Simulation summary

[HISS] GdCoGe3 (I4mm): unit cell volume = 171.7 Å³, number of atoms in the cell = 10, volume per atom = 17.17 Å³
[SevenNet-0 (machine-learned potential)] PbPdAu2O4 (I-4m2): unit cell volume (Z = 2) = 235.2 Å³
[r2SCAN meta-GGA] ordered YTe0.5Se0.5 (R3m): unit cell volume (hexagonal axes, 12 atoms) = 319.0 Å³
[EAM (force field)] Cu7Pt2 (P-31m): unit cell volume = 107.4 Å³, number of atoms in the cell = 9
[HSE06 hybrid DFT] WBi2O6 (Aea2): unit cell volume = 508.3 Å³, number of formula units Z = 4
[AM05] NbBiPb2O6 (Amm2): unit cell volume = 346.8 Å³, number of atoms in the cell = 20, volume per atom = 17.34 Å³
[r2SCAN meta-GGA] Sc3SiTe2 (P-3m1): unit cell volume = 144.1 Å³, number of formula units Z = 1
[DFT (PBEsol)] Ni3PtCo3W (P-4m2): unit cell volume (Z = 1) = 91.81 Å³
[r2SCAN meta-GGA] Pd4IrCo2 (Amm2): unit cell volume = 387.8 Å³, number of atoms in the cell = 28
[r2SCAN meta-GGA] rutile PtO2 (P42/mnm): unit cell volume (Z = 2) = 65.34 Å³, volume per atom = 10.89 Å³
[rev-vdW-DF2] Ge4SSe3 (Pm): unit cell volume = 365.3 Å³, number of formula units Z = 2
[PET-OMAD-S (machine-learned potential)] KYS2 (R-3m): unit cell volume (hexagonal axes, 12 atoms) = 300.0 Å³
[r2SCAN+rVV10] SnCa3Se4 (Pmmm): unit cell volume (8 atoms) = 210.2 Å³
[r2SCAN+rVV10] BiSeCl (Pnma): unit cell volume (Z = 4) = 318.8 Å³
[MS2] CsO3Cl (R3m): unit cell volume (hexagonal axes, 15 atoms) = 302.1 Å³
[r2SCAN meta-GGA] SnMnZr (P6_3/mmc): unit cell volume = 117.5 Å³, number of formula units Z = 2, volume per atom = 19.58 Å³
[DFT (PBE)] SrCaF4 (R-3m): unit cell volume (hexagonal axes) = 276.3 Å³, number of formula units Z = 3
[MACE-MPA-0 (machine-learned potential)] NbTiSi4 (F222): unit cell volume = 347.9 Å³, number of atoms in the cell = 24
[DFT (PBEsol)] Eu3O2S (P-3m1): unit cell volume = 106.1 Å³, number of formula units Z = 1
[r2SCAN meta-GGA] AlB (P2/m): unit cell volume = 867.2 Å³, number of formula units Z = 40
[DFT (PBEsol)] LaYCl6 (P-6): unit cell volume = 194.0 Å³, number of atoms in the cell = 8
[r2SCAN meta-GGA] Sr2GeO4 (P2_1/m): unit cell volume = 221.2 Å³, number of formula units Z = 2
[MS-PBEl] Mg3Ir2PdIn3 (P-62m): unit cell volume (9 atoms) = 159.0 Å³
[SevenNet-0 (machine-learned potential)] Cu3CaSi2 (P6/mmm): unit cell volume = 92.84 Å³, number of atoms in the cell = 6
[r2SCAN+rVV10] AlMg6LiO8 (Fm-3m): unit cell volume (64 atoms) = 572.8 Å³, volume per atom = 8.950 Å³
[r2SCAN meta-GGA] AlInSc2N4 (C2/m): unit cell volume = 175.9 Å³, number of formula units Z = 2
[r2SCAN+rVV10] rhombohedral Sb2Se3 (R-3m): unit cell volume (hexagonal axes) = 407.7 Å³, number of atoms in the cell = 15, volume per atom = 27.18 Å³
[r2SCAN+rVV10] Cu2Se3 (Cmc2_1): unit cell volume (20 atoms) = 397.0 Å³, volume per atom = 19.85 Å³
[rev-vdW-DF2] NbP (Pnma): unit cell volume = 121.9 Å³, number of atoms in the cell = 8
[PET-OMat-S (machine-learned potential)] Mn2PdAgAs2 (P-4m2) (remark: not the ground state): unit cell volume (Z = 1) = 101.5 Å³
[DFT (PBEsol)] WTaGeSi3 (P4mm): unit cell volume = 85.52 Å³, number of atoms in the cell = 6, volume per atom = 14.25 Å³
[r2SCAN+rVV10] TiV2S7 (P-1): unit cell volume = 738.4 Å³, number of formula units Z = 4